Simulation summary

Interstitial Cu (Cuᵢ) in CaCN₂ (R3̄m) was studied in hybrid DFT (HSE06) (remark: further charges may be stable), where its transition level above valence band (+1/-1) equals 3.64 eV and its transition level below conduction band (+1/-1) equals 1.17 eV.